DFT results

| formula | space group | case | theory | remark | result |
|---|---|---|---|---|---|
| Cu2SiTe4 | P-42m | - | r2SCAN+rVV10 | - | spectral extent of optical hyperbolicity 0.00 eV; mean interband ε″ (800–2500 nm) 11 |
| crystalline TiYC2 on amorphous ZrO2 with 4.5 O/nm² between them | - | - | r²SCAN | a learned potential made the glass; this method failed its lab check | effective work function (EWF) 3.726 eV |
| CuHg2InS4 | Pmn21, No. 31 | at 300 K | r²SCAN | - | third- to second-order force ratio F3/F2 in percent at classical thermal displacements 25; four-phonon percentage of the total scattering rate of heat-carrying phonons 32; coherences' conductivity κC as a percentage of total lattice thermal conductivity 10 |
| ordered Mg0.3Zn0.7 | P63/mmc, No. 194 | - | r²SCAN | - | average volume per atom 16.4 Å3/atom |
| La5Ni2Bi | I4/mcm | - | r²SCAN | - | logarithmic volume derivative of the magnetic moment -0.06; modulus of hydrostatic compression 47.9 GPa |
| TaNbC | P3m1, No. 156 | - | PBEsol | - | elastic shear modulus 119 GPa; E 308 GPa |
| LuNiO2 | I41/amd, No. 141 | u: 6.0, double counting: following, bands: pbesol, kelvin: 600 | PBEsol+DMFT at 600 K with U = 6 eV | - | minimum of the magnetic-ion character at the VBM and at the CBM (DMFT, 0 if gapless or if the gap is set by a wide band) 68 % |
| ZrTiZn4 | F-43m | +2.25% biaxial strain in the (001) plane, other dimensions held | r²SCAN | - | magnetization M 0.44 μB/atom |
| Li2Ni2Si | R-3m, No. 166 | - | PBEsol | - | K0 86 GPa |
| Y2OS2 | P21/c, No. 14 | vacant S site (Va_S), site 4e at 0.42 0.22 0.47 | DD-RSH-CAM | further charges may be stable | E(2+/+) - E_VBM 2.47 eV; E_CBM - E(2+/+) 1.58 eV; E(+/0) - E_VBM 3.08 eV; donor ionization energy (+/0) 0.97 eV |
| Mg2PbSiSb4 | I-4, No. 82 | - | optB88-vdW | - | average volume per atom 33.9 Å3/atom |
| ordered In1.5Ga0.5O3 | Cmc21, No. 36 | - | r²SCAN | - | upper limit of the energy barrier to polarisation reversal 154 meV atom⁻¹; upper bound to the double-well depth of the polar distortion 70.9 meV atom⁻¹; upper bound on the ideal switching field 222 MV/cm; energy of the nonpolar reference structure relative to the polar phase 112 meV atom⁻¹ |
| Rb3As2 | C2/c, No. 15 | - | r2SCAN+rVV10 | - | DOS at the Fermi level 0.68 per eV per atom |
| NiAs-type barium oxide | - | Ce replacing Ba (Ce_Ba) | r2SCAN with HSE06 band edges | further charges may be stable | zero-phonon energy for hole capture at a centre of charge +1 2.51 eV; relaxation energy for hole capture in charge state +1 0.93 eV; mean phonon energy ħω for hole capture at q = +1 48 meV; Huang–Rhys factor S (lower bound, hole capture, q = +1) 19.2; classical hole capture barrier (q = +1) 0.67 eV; free-to-bound emission peak (radiative hole capture, initial q = +1) 1.58 eV |
| ScOs3B4 | Cmcm, No. 63 | - | r²SCAN | - | bandgap calculated with spin–orbit coupling (SOC) 0.00 eV |
| FeNi2ZnC | P4/mmm, No. 123 | - | r²SCAN | - | interband contribution to ε2 at 0.5 eV 43; interband contribution to ε2 at 0.75 eV 38; interband contribution to ε2 at 1 eV 26; interband contribution to ε2 at 1.25 eV 34; interband contribution to ε2 at 1.5 eV 33; interband contribution to ε2 at 2 eV 16 |